tetragonal ordered In₀.₁₂₅Ga₀.₇₅Al₀.₁₂₅N (space group P4̄2m); GFN1-xTB (tight binding); unit cell volume (16 atoms) 212.9 Å³
orthorhombic ZrPtSi₂ (space group Pmn2₁); r2SCAN; unit cell volume 125.5 Å³; number of formula units Z 2
rhombohedral AgAsSe₂ (space group R3̄m); r2SCANh; unit cell volume (hexagonal axes) 256.6 Å³; number of atoms in the cell 12
trigonal ordered NaLaS₀.₅Se₁.₅ (space group P3m1); OFR2; unit cell volume 219.3 Å³; number of atoms in the cell 8
orthorhombic InZr₂TiN₅ (space group Cmcm); r2SCAN; unit cell volume 429.5 Å³; number of formula units Z 4; volume per atom 11.93 Å³
CaNi2O3(O2) (space group Pmmn); r2SCAN+U; unit cell volume 205.6 Å³; number of formula units Z 2
monoclinic ordered Mg₀.₅Zn₀.₅WO₄ (space group P2); PBE; unit cell volume (12 atoms) 136.4 Å³
trigonal CaCd₂P₂ (space group P3̄m1); PET-OMAD-S+D3(BJ) (machine-learned potential); unit cell volume 103.4 Å³; number of formula units Z 1
rhombohedral RbBiIn₂Cl₆ (space group R3); r2SCAN (remark: doubtful: it relaxed to a cell whose proportions differ from the given one's by over 8%); unit cell volume (hexagonal axes, 30 atoms) 1021 Å³
rock-salt scandium mononitride; r2SCAN+D3(BJ); unit cell volume (8 atoms) 89.94 Å³
Cu3TaSe2Te2 (space group Cmm2); r2SCAN; unit cell volume (Z = 2) 394.0 Å³
orthorhombic Fe₃CoPdNi₃ (space group Pmm2); EAM (force field); unit cell volume 94.52 Å³; number of formula units Z 1
orthorhombic Ba₂CuO₃ (space group Immm); PET-OMat-S (machine-learned potential); unit cell volume 211.6 Å³; number of atoms in the cell 12
tetragonal Sc₂Cu₂Bi (space group P4/mbm); MACE-MPA-0 (machine-learned potential); unit cell volume (Z = 2) 192.0 Å³; volume per atom 19.20 Å³
Sc2TiRh3 (space group Cmmm); MACE-MPA-0 (machine-learned potential); unit cell volume (Z = 2) 194.3 Å³; volume per atom 16.19 Å³
rhombohedral SnGe₃ (space group R3m); PET-OMAD-S (machine-learned potential); unit cell volume (hexagonal axes) 308.4 Å³; number of formula units Z 3; volume per atom 25.70 Å³
monoclinic BiSbSe₃ (space group P2/m); SevenNet-0+D3(BJ) (machine-learned potential); unit cell volume 272.8 Å³; number of atoms in the cell 10
V6CuNi (space group Pm-3); r2SCAN; unit cell volume (8 atoms) 100.9 Å³
triclinic Ag₂CdGeSe₂S₂ (space group P1); HSE06; unit cell volume 199.6 Å³; number of atoms in the cell 8
LaTaON2 (space group Pmc21); r2SCAN; unit cell volume 133.4 Å³; number of formula units Z 2
tetragonal Zr₂Sn₅Te₂ (space group I4/mmm); r2SCAN; unit cell volume (Z = 2) 480.6 Å³
monoclinic Hf₂NbGeO₈ (space group C2/m); SevenNet-0 (machine-learned potential); unit cell volume 261.1 Å³; number of formula units Z 2; volume per atom 10.88 Å³
SmAgUO5 (space group P21/c); r2SCAN; unit cell volume 478.4 Å³; number of formula units Z 4; volume per atom 14.95 Å³
orthorhombic Rb₂VCl₆ (space group Immm); r2SCAN+U+rVV10; unit cell volume 470.3 Å³; number of atoms in the cell 18; volume per atom 26.13 Å³